Simulation summary

LiCaCrF6 (P-31c) / r2SCAN+U / bulk modulus 71 GPa
beryllium diphosphide (P4₁2₁2, No. 92) / r2SCAN (remark: signs depend on the cell's orientation) / linear electro-optic coefficient r41 -0.04 pm/V
manganese trifluoride (P2₁/c, No. 14) / r2SCAN+U / magnetic moment per atom 1.00 μB per atom
Cu3 Ge2 Si1 Ti3 (P6̄2m, No. 189) / optPBE-vdW / E_form -0.41 eV atom⁻¹